DFT results

EuBiSb [Cmcm] was studied in r2SCAN+rVV10, where its magnetization M equals 0.0 μ_B/atom. the VMnRuZn(110) surface [F-43m] (8.3 Å thin film) was studied in BEEF-vdW (remark: doubtful), where its magnetization M equals 0.6 μ_B/atom. HfSn$_{15}$Te$_{16}$ [R-3m] was studied in r2SCAN+rVV10, where its magnetization M equals 0.0 μ_B/atom. YFeIr [Imma] was studied in r2SCAN, where its magnetization M equals 0.9 μ_B/atom. Within r2SCAN, CoPd$_2$Sn$_6$ [P2$_1$/c] is found to have a magnetization M of 0.0 μ_B/atom. SrRhCu [Imma] was studied in r2SCAN, where its magnetization M equals 0.0 μ_B/atom. Within LDA, WRuCo$_2$ [I-4m2] is found to have a magnetization M of 0.2 μ_B/atom. In$_2$S$_3$ [R-3c] was studied in r2SCAN+rVV10, where its magnetization M equals 0.0 μ_B/atom. Within HISS, PdNiCu$_2$ [R-3m] is found to have a magnetization M of 0.3 μ_B/atom. Within r2SCAN, Sc$_4$TiGa$_5$ [P4/mmm] is found to have a magnetization M of 0.0 μ_B/atom. Within rev-vdW-DF2, 1T-PtS2 [P-3m1] is found to have a magnetization M of 0.0 μ_B/atom. Hf$_5$O$_2$ [C2/c] was studied in r2SCAN, where its magnetization M equals 0.0 μ_B/atom. FeAu$_9$Cu$_2$ [P4/mmm] was studied in PBEsol, where its magnetization M equals 0.3 μ_B/atom. V$_3$O$_4$ [I4$_1$/amd] was studied in HSE06, where its magnetization M equals 0.0 μ_B/atom. CaAg$_2$Se$_2$ [P-3m1] was studied in r2SCAN+rVV10, where its magnetization M equals 0.0 μ_B/atom. Within PBEsol, Pr$_2$O$_2$S [P-3m1] ((11-20) plane strained biaxially by +0.5%) is found to have a magnetization M of 0.8 μ_B/atom. Li$_6$Ca$_2$PbO$_6$ [R-3] was studied in r2SCAN, where its magnetization M equals 0.0 μ_B/atom. AgRuO(PO4) [Pmc21] was studied in r2SCAN+rVV10, where its magnetization M equals 0.0 μ_B/atom. Within HSE06, BeAl$_2$SiP$_4$ [I-4] is found to have a magnetization M of 0.0 μ_B/atom. A (100) film of FePt8 (about 8 Å thick ({110} on the underlying cubic axes), with Cu for the outermost Pt) was studied in PBEsol, where its magnetization M equals 0.5 μ_B/atom. Within rev-vdW-DF2, Hf$_3$Te$_2$ [I4/mmm] is found to have a magnetization M of 0.0 μ_B/atom. Within HSEsol, LiCrS$_2$ [C2/m] is found to have a magnetization M of 0.0 μ_B/atom. WSi2O7 [C2] was studied in r2SCAN+rVV10, where its magnetization M equals 0.0 μ_B/atom. Fe$_6$PtPd [Cm] was studied in r2SCAN, where its magnetization M equals 2.3 μ_B/atom. La$_2$Mn$_3$Cu$_9$As$_7$ [P-6] was studied in r2SCAN, where its magnetization M equals 0.2 μ_B/atom. Within HSE06, MnPdTe$_4$ [P2/m] is found to have a magnetization M of 0.5 μ_B/atom. Within r2SCAN, Mg$_2$ScO$_3$ [Immm] is found to have a magnetization M of 0.0 μ_B/atom. Rb3FeH6 [Fm-3m] was studied in LDA, where its magnetization M equals 0.1 μ_B/atom. La$_6$ZnSi$_2$ [P-62m] was studied in revTPSS, where its magnetization M equals 0.0 μ_B/atom. Bi2AlO5 [P-1] was studied in r2SCAN+rVV10, where its magnetization M equals 0.0 μ_B/atom. Ag$_2$PdGaF$_6$ [P-1] was studied in r2SCAN, where its magnetization M equals 0.0 μ_B/atom. Within r2SCAN+U, wolframite-type MnMoO4 [P2/c] is found to have a magnetization M of 0.0 μ_B/atom.